First-principles data

C16H15N3O4 in P-1 | r2SCAN+rVV10 shifted to the HSE06 gap | long-wavelength refractive index 1.83 | electronic dielectric constant 3.34 | refractive index at 589 nm 1.90 | double refraction at long wavelengths 0.503 | birefringence value (Δn) at λ = 589 nm 0.619 | reciprocal dispersive power 13